Simulation summary

When P63mc AlN(11-20) on F-43m BN(110) is calculated with r²SCAN+rVV10, the work of separation (WoS) is 1.27 J m⁻², the minimum interfacial distance is 1.44 Å and the interfacial dipole is -1.16 eV.
When V(110) on SnO2(100) (rutile structure) is calculated with r²SCAN+rVV10 (remark: the interface didn't stay intact; this method failed its lab check), the interfacial cleavage energy is 4.89 J m⁻², the metal–substrate work of adhesion Wa (not exceeding 2σ_metal) is 4.89 J m⁻² and the wetting angle θ is 48 °.